r2SCAN meta-GGA gives HgNa2Rb3F9 (space group No. 164) an abs(m_spin) on Hg (SOC) of 0.52 Bohr magnetons and a net spin moment with SOC of 1.96 μB per formula unit.